Computed values

- Ag2HgGeTe3Se [Cm]: HSE06 + spin-orbit coupling undoped Seebeck coefficient (third, 300 K) -454 μV/K, undoped Seebeck coefficient (third, 600 K) -288 μV/K, undoped Seebeck coefficient (third, 900 K) -212 μV/K
- CdIn<sub>4</sub>As<sub>4</sub>Se [R3m]: r²SCAN + spin-orbit coupling (remark: The undoped crystal's own electrons and holes change the coefficient by 10 μV/K or more up to 10¹⁸ per cm³ at 300 K, up to 10¹⁹ at 600 K and up to 10²⁰ at 900 K, and the second set's often at heavier doping and lower temperature too. Those values, of which some even have their sign reversed, hang on the gap, and on giving electrons and holes the same relaxation time. r2SCAN usually makes a gap too narrow. HSE06 gives these bands a gap of 0.35 eV) undoped Seebeck coefficient (a, 300 K) -104 μV/K, undoped Seebeck coefficient (a, 600 K) -91 μV/K, undoped Seebeck coefficient (a, 900 K) -87 μV/K, undoped Seebeck coefficient (c, 600 K) -148 μV/K, undoped Seebeck coefficient (c, 900 K) -142 μV/K